Computed values

Sr2CaSn3O9 in Pm by DFT-LDA -> computed band gap 1.99 eV
Tb2O3 in P-3m1, -1% biaxial strain in the (0001) plane by HSE (remark: doubtful) -> computed band gap 4.46 eV; vs experiment: unstrained Tb2O3 (Ia-3): band gap 3.7 eV
Mg3Hg2Se5 in I-4m2 by r²SCANh -> computed band gap 1.48 eV
Ni2K3F7 in I4/mmm, no. 139 by GW (G0W0 from r²SCAN) -> computed band gap 7.15 eV
GaIn3Ag4O8 in P-3m1, no. 164 by MVS -> computed band gap 1.03 eV
PdTiGe in P-6m2, no. 187 by OFR2 -> computed band gap 0.00 eV
NiBa2Sb2 in C2/m, no. 12 by r²SCAN+rVV10 -> computed band gap 0.00 eV
PbNi3 in Pm-3m, no. 221 by HSE12 -> computed band gap 0.00 eV